| Formula | Symmetry | Theory | Result |
|---|---|---|---|
| AcZn2VN4 | I-42m | r²SCAN | nearest neighbours (V–N) 1.82 Å; nearest neighbours (Zn–N) 2.09 Å; nearest neighbours (Ac–N) 2.58 Å |
| CaAu4Ge2 | No. 12 | r²SCAN | nearest neighbours (Au–Ge) 2.54 Å; nearest neighbours (Ca–Au) 3.19 Å |
| PuVO3 | No. 2 | r2SCAN+U | nearest neighbours (V–O) 1.96 Å; nearest neighbours (Pu–O) 2.33 Å |
| CaPtAuAl5 | No. 44 | r²SCAN | nearest neighbours (Pt–Al) 2.41 Å; nearest neighbours (Au–Al) 2.48 Å; nearest neighbours (Ca–Au) 3.17 Å |
| K2CuF8 | No. 12 | r²SCAN | nearest neighbours (F–F) 1.41 Å; nearest neighbours (Cu–F) 1.77 Å; nearest neighbours (K–F) 2.65 Å |
| C14H14N2O4S | No. 2 | r2SCAN+rVV10 | nearest neighbours (H–N) 1.02 Å; nearest neighbours (C–H) 1.08 Å; nearest neighbours (O–N) 1.23 Å; nearest neighbours (C–C) 1.38 Å; nearest neighbours (C–N) 1.38 Å; nearest neighbours (O–S) 1.44 Å |
| Ca4Al3Sn | No. 25 | r²SCAN | nearest neighbours (Al–Al) 2.63 Å; nearest neighbours (Al–Sn) 2.76 Å; nearest neighbours (Ca–Al) 3.26 Å; nearest neighbours (Ca–Sn) 3.28 Å |
| Ce4U2O11 | No. 5 | r2SCAN+U | nearest neighbours (U–O) 2.22 Å; nearest neighbours (Ce–O) 2.30 Å |
| sulvanite-type copper vanadium selenide | - | r²SCAN | nearest neighbours (V–Se) 2.35 Å; nearest neighbours (Cu–Se) 2.39 Å |
| Zr2FeAs | P21/m | r²SCAN | nearest neighbours (Fe–As) 2.46 Å; nearest neighbours (Zr–Fe) 2.67 Å |
| C8H15N3S | No. 2 | r2SCAN+rVV10 | nearest neighbours (H–N) 1.01 Å; nearest neighbours (C–H) 1.09 Å; nearest neighbours (C–N) 1.28 Å; nearest neighbours (C–S) 1.70 Å |
| Sc4BiSe2 | No. 63 | r²SCAN | nearest neighbours (Sc–Se) 2.60 Å; nearest neighbours (Sc–Bi) 2.96 Å |